DFT results

| formula | symmetry | functional | result |
|---|---|---|---|
| Sc3Ru2Tl | P4/mmm | SG4 | volume of the unit cell (6 atoms) 108.5 Å³ |
| Al8SiCN4S2 | Amm2 | DFT-PBEsol | unit cell volume (Z = 2) 440.4 Å³ |
| 3R-molybdenum(IV) telluride | R3m | DFT (LDA) | cell volume (hexagonal axes, Z = 3) 217.9 Å³ |
| MgNpCl6 | R-3 | r2SCAN+rVV10 | unit cell volume (hexagonal axes, Z = 3) 608.9 Å³ |